DFT results

* LaO4Ta (P-4m2, tetragonal): PBEsol conventional cell volume 73.81 Å³, number of atoms in the cell 6
* B6Mo2Ti (R-3m, rhombohedral): PBE cell volume (hexagonal axes) 235.0 Å³, number of formula units Z 3
* BaO3S (P2_1/m, monoclinic): PBE0 unit cell volume 165.0 Å³, number of formula units Z 2
* L12 Pt3Zn: MACE-MPA-0 (machine-learned potential) cell volume (Z = 1) 60.56 Å³
* BaAl2ZrO6 (P4/mmm): r²SCAN unit cell volume (Z = 1) 104.6 Å³
* zinc-blende InN: PBE+D3(BJ) cell volume (8 atoms) 127.8 Å³
* wurtzite AlN (P63mc): r²SCAN unit cell volume (4 atoms) 41.61 Å³, volume per atom 10.40 Å³
* beta-O4SiSr2 (P2_1/c, monoclinic): r2SCAN+rVV10 conventional cell volume 386.1 Å³, number of formula units Z 4, volume per atom 13.79 Å³
* orthorhombic GeMgN2 (Pna2_1, orthorhombic): MACE-MPA-0 (machine-learned potential) unit cell volume (Z = 4) 195.2 Å³
* CaI4Tl2 (C2/m, monoclinic): PBEsol volume of the unit cell 563.2 Å³, number of formula units Z 2, volume per atom 40.23 Å³
* BaCsHg4 (P6/mmm, hexagonal): r²SCAN unit cell volume (Z = 1) 219.8 Å³
* CrK2Rh2S6 (C2/m, monoclinic): r²SCAN unit cell volume 474.3 Å³, number of atoms in the cell 22